Computed values

r²SCAN predicts that La₃Rh₂Cu₂Ge₂Si₂ (Immm) has a partial DOS of La 5d states at EF per eV and La atom of 0.97, a partial DOS of La 4f states at EF per eV and La atom of 0.075, a partial DOS of Rh 4d states at EF per eV and Rh atom of 0.39, a partial DOS of Cu 3d states at EF per eV and Cu atom of 0.11, a partial DOS of Ge 4s states at EF per eV and Ge atom of 0.019 and a partial DOS of Ge 4p states at EF per eV and Ge atom of 0.24. PET-OMat-S (machine-learned potential) predicts that BaZnIn3 (I4mm) has a frequency of the lowest Γ-point optical mode (negative values denote imaginary frequencies) of 44.64 cm⁻¹. r2SCAN+SOC gives Zr₂NbAu (P4/mmm) (remark: doubtful) an average vF of 3.802 10⁵ m/s. r2SCAN+U shifted to the HSE06 gap predicts that CuMn₂Fe₃(PO₄)₆ (P1) has a calculated energy difference ΔE (absorption onset minus band gap) of 0.09 eV, an optical absorption edge at 10 μm⁻¹ (direct transitions only) of 2.11 eV, an α_dir(589 nm) of 9.5 per μm and a maximum theoretical PV efficiency for a 0.5-micrometer-thick absorber (direct absorption only) of 28.4 %. r²SCAN gives SrMgGa2 (Pnma) a formation energy from the elements of -0.44 eV/atom. r²SCAN predicts that ScCoGa (C2/m) has a cell volume per atom of 15.8 Å3/atom. r²SCAN predicts that Sr₃CuGe₃ (C2/m) has a partial DOS of Sr 4d states at EF per eV and Sr atom of 0.28, a partial DOS of Cu 3d states at EF per eV and Cu atom of 0.12, a partial DOS of Ge 4s states at EF per eV and Ge atom of 0.007 and a partial DOS of Ge 4p states at EF per eV and Ge atom of 0.38. r²SCAN predicts that double perovskite strontium zinc tungstate (P2₁/c) has a C46 of -1.6 GPa. r2SCAN+rVV10 gives SrEuAg₂Sb₂ (P3̄m1) a cell volume per atom of 27.3 Å3/atom. r2SCAN+rVV10 predicts that a film of Al(100) (Fm3̄m) on CoSi(100) (P2₁3) has a work of separation of 2.73 J m⁻², a shortest interfacial contact distance of 2.28 Å and a work function difference (Al minus CoSi) of -0.35 eV. r2SCAN+U predicts that Mn₂O₃F (C2) has a net magnetic moment μ of 1.17 μ_B/atom. r²SCAN gives HfZrTiNi₂Pd₂As₄ (Pm) a worst-axis ρ0λ of 130 ×10⁻¹⁶ Ω m². linear response in r2SCAN predicts that La₆Pd₁₃Zn₄ (Im3̄m) has a r2SCAN electron-phonon coupling constant λ including any spin-orbit correction of 0.25. r2SCAN+U gives CoTaO₄ (P2/c) a ΔE_hull of 60 meV atom⁻¹, a volumetric mass density of 8.37 g/cm^3 and a formation enthalpy with spin-orbit coupling of -2.312 eV/atom. r²SCAN gives Li₂Mg₂Hf₃B₁₀ (P3m1) a calculated bandgap energy of 0.00 eV. r²SCAN predicts that Cu₅O₂(SeO₃)₂Cl₂ (P2₁/c) has a ΔE_hull of 0.0 meV atom⁻¹, a cohesive energy of 3.73 eV/atom and a volumetric mass density of 4.62 g/cm^3. r2SCAN with HSE06 band edges gives a F-on-O substitution in zircon-type yttrium vanadate (remark: further charges may be stable) a 0–0 transition energy for hole capture starting from charge state 0 of 3.46 eV, a dFC (hole capture, initial charge state 0) of 1.08 eV, a ⟨ħω⟩ (h⁺ capture, initial q = 0) of 83 meV, a lower bound on the Huang–Rhys factor S for hole capture in charge state 0 of 13.1, a classical barrier for nonradiative hole capture in charge state 0 of 1.30 eV and an emission peak energy for radiative hole capture in charge state 0 of 2.37 eV. r2SCAN+U+rVV10 predicts that MnV₅Cl₁₂ (P3̄m1) has a cell volume per atom of 21.7 Å3/atom. r2SCAN with HSE06 band edges gives a F interstitial in CaInF₅ (C2/c) (under the most favorable growth conditions for the defect) a defect formation energy with EF halfway between the VBM and CBM of -0.23 eV. r2SCAN with HSE06 band edges gives the Cu vacancy in CuHg₂InS₄ (Pmn2₁) (under the most favorable growth conditions for the defect) a formation energy in the +1 charge state with the Fermi level at the valence band maximum of 1.74 eV, a formation energy in the 0 charge state with the Fermi level at the valence band maximum of 1.06 eV and a formation energy in the -1 charge state with the Fermi level at the valence band maximum of 1.09 eV. SOGGA11 predicts that rubidium hexafluoroplatinate(IV) (Rb₂PtF₆) (Fm3̄m) has a cell volume per atom of 23.7 Å3/atom. r²SCAN gives ScHf₄N₅ (I4/m) a formation energy from the elements of -1.99 eV/atom. r2SCAN+rVV10 with HSE06 band edges predicts that RuB₂(001) (Pmmn)/In₂Si₂O₇(110) (C2/m) (remark: this method failed a lab check: a barrier's change between two metals on one substrate) has an Ec − EF at the interface of 1.18 eV and an EF − Ev at the interface of 3.60 eV. r²SCAN predicts that HgCd₃STe₃ (Amm2) (remark: doubtful: the gap is so narrow that the bands may be crossed or inverted) has a calculated bandgap energy of 0.11 eV. MACE-MPA-0 (machine-learned potential) predicts that Se substituting for Te (4-fold site) in MoSn3S4Te4 (Cm) (1 in 8) has a substitutional energy of -0.29 eV. HSE06 predicts that Fr₃MnBr₅ (I4/mcm) has a calculated minimum direct band gap of 4.62 eV and a calculated band gap including spin-orbit coupling of 4.45 eV. r²SCAN gives a statistically disordered mixed crystal of Ga₀.₈₇₅Cu₀.₁₂₅N (P6₃mc) an alloy mixing energy E_mix of 52.4 meV atom⁻¹, an Ω (regular solution model) of 0.958 eV per shared site, a net spin magnetic moment per atom of 0.09 μ_B/atom, a volumetric mass density of 6.06 g/cm^3 and a relative volume deviation from Vegard's law of 0.7 %. r2SCAN+U predicts that Cd₄NiO₅ (C2/m) has a cell volume per atom of 12.2 Å3/atom. r2SCAN+U gives AgNiPd₂O₆ (C2/m) (600 K) a κL of 3.2 W/m-K, a kL (no isotope scattering) of 3.2 W/m-K, a lattice thermal conductivity κL for 100 nm grains of 3.0 W/m-K, a lattice thermal diffusivity of 1.1 mm²/s, a volumetric heat capacity at constant volume of 2.92 MJ/(m³ K) and a heat-capacity-weighted anharmonic linewidth (% of frequency) of 4.0. r²SCAN predicts that Y5TiN6 (C2/m) has a worst-axis ρ0λ of 30.1 ×10⁻¹⁶ Ω m². r2SCAN+U gives Ba₂MnNbO₆ (C2/c) a Mn quadrupolar coupling constant CQ (absolute value) of 25.1 MHz, a highest zero-field quadrupole resonance frequency of the Mn nuclei of 7.29 MHz, a niobium electric field gradient (Vzz) of 2.30 ×10²¹ V/m², a quadrupole asymmetry parameter for niobium of 0.20, a Nb quadrupolar coupling constant CQ (absolute value) of 17.8 MHz and a highest zero-field quadrupole resonance frequency of the Nb nuclei of 2.95 MHz. r²SCAN gives Mg substituting for Ag in a sheet of Ag2TcBr6 (1 in 8) a cell length a of 6.882 Å, a vertical distance between the top and bottom atoms of 2.929 Å, a mean dopant–neighbour distance over the 6 closest atoms of 2.693 Å and a ΔA_atom/A_atom of -1.048 %.